DFT results

Within r2SCAN, chalcostibite copper antimony disulphide (pressurized to 6 GPa) is found to have a maximum distance from Cu to its first-shell neighbors of 2.265 angstrom and a relative volume change of -8.736 %.